Computed values

At the r2SCAN level, monoclinic YAgW2O8 in C2/m shows a modulus of rigidity of 41.8 GPa, a Young's modulus of 112 GPa, a ν of 0.34, a mass density of 7.55 g/cm^3, a modulus of hydrostatic compression of 113 GPa and an AU of 0.57. According to r²SCAN+rVV10, monoclinic C10H2Ag4O8 in P2_1/c has a modulus of rigidity of 14.9 GPa, a Young's modulus of 40.0 GPa, a ν of 0.34, a mass density of 4.15 g/cm^3, a modulus of hydrostatic compression of 26.3 GPa and an AU of 4.5. At the r2SCAN level, orthorhombic Y3GeSe2 in Immm shows a modulus of rigidity of 51 GPa and a Young's modulus of 126 GPa. According to r2SCAN, orthorhombic SrAgAl2 in Cmcm has a modulus of rigidity of 29.5 GPa, a Young's modulus of 73.3 GPa, a ν of 0.24, a mass density of 4.38 g/cm^3, a modulus of hydrostatic compression of 45.2 GPa and an AU of 0.72. At the r²SCAN+rVV10 level, triclinic C10H18N2O2 in P-1 shows a modulus of rigidity of 5.0 GPa, a Young's modulus of 13.0 GPa, a ν of 0.30, a mass density of 1.21 g/cm^3, a modulus of hydrostatic compression of 9.5 GPa and an AU of 3.4. At the r²SCAN+rVV10 level, monoclinic C16H20S2Si2 in P2_1/c shows a modulus of rigidity of 5.9 GPa, a Young's modulus of 14.9 GPa, a ν of 0.26, a mass density of 1.31 g/cm^3, a modulus of hydrostatic compression of 9.4 GPa and an AU of 1.9. At the r2SCAN level, ScNbIr2Bi2 in Pmn21 shows a modulus of rigidity of 58.5 GPa, a Young's modulus of 154 GPa, a ν of 0.32, a mass density of 12.1 g/cm^3, a modulus of hydrostatic compression of 141 GPa and an AU of 0.00. According to PBEsol, cubic Ti2WRe in Fm-3m has a modulus of rigidity of 49 GPa and a Young's modulus of 138 GPa. According to r2SCAN, orthorhombic Li5NI2 in Immm has a modulus of rigidity of 14.5 GPa, a Young's modulus of 36.3 GPa, a ν of 0.25, a mass density of 3.08 g/cm^3, a modulus of hydrostatic compression of 24.0 GPa and an AU of 0.96. According to r²SCAN+rVV10, orthorhombic La4SiO2 in Cmcm has a modulus of rigidity of 43 GPa and a Young's modulus of 110 GPa. At the r2SCAN level, hexagonal Ti2S3 in P6_3/mmc shows a modulus of rigidity of 23 GPa and a Young's modulus of 56 GPa. At the r2SCAN level, tetragonal In12GeBi3 in P4/mmm shows a modulus of rigidity of 5.3 GPa, a Young's modulus of 15.2 GPa, a ν of 0.44, a mass density of 7.92 g/cm^3, a modulus of hydrostatic compression of 42.5 GPa and an AU of 1.2. At the r2SCAN level, tetragonal VFe2Pt9 in P4/mmm shows a modulus of rigidity of 102 GPa, a Young's modulus of 270 GPa, a ν of 0.32, a mass density of 18.1 g/cm^3, a modulus of hydrostatic compression of 252 GPa and an AU of 0.29. According to r²SCAN+U, trigonal BaInVF6 in P3m1 has a modulus of rigidity of 20.0 GPa, a Young's modulus of 52.3 GPa, a ν of 0.31, a mass density of 5.11 g/cm^3, a modulus of hydrostatic compression of 44.9 GPa and an AU of 0.15. According to r2SCAN, Mg4Rh3Cu in I4/mmm has a modulus of rigidity of 58.8 GPa, a Young's modulus of 151 GPa, a ν of 0.28, a mass density of 6.60 g/cm^3, a modulus of hydrostatic compression of 114 GPa and an AU of 0.56. At the r2SCAN level, monoclinic PdBi2 shows a modulus of rigidity of 20.1 GPa, a Young's modulus of 54.0 GPa, a ν of 0.34, a mass density of 11.3 g/cm^3, a modulus of hydrostatic compression of 56.9 GPa and an AU of 0.56. Measurements on it find a density of 11.5 g/cm³ (froodite, synthetic, measured).